First-principles data

Task: estimate the r²SCAN result for the (100) surface of YP3O9 [P21/m] (ending in O over 5 O, from the bulk band edges).
Answer: surface electron affinity 1.92 eV